Task: estimate the r2SCAN+rVV10 result for qtz-C8H4F6N4Zn.
Answer: Vzz at the Zn nucleus 4.89 ×10²¹ V/m², asymmetry parameter η of the Zn EFG tensor 0.58, magnitude of the Zn quadrupole coupling constant 14.4 MHz and highest ν_NQR(Zn) 4.09 MHz

Q: What does r2SCAN give for hexagonal Ce3AlVS7 (#173)?
A: The Vzz at the Al nucleus is -0.24 ×10²¹ V/m², the asymmetry parameter η of the Al EFG tensor is 0.00, the magnitude of the Al quadrupole coupling constant is 0.850 MHz, the highest ν_NQR(Al) is 0.255 MHz, the Vzz at the V nucleus is -0.61 ×10²¹ V/m² and the asymmetry parameter η of the V EFG tensor is 0.00.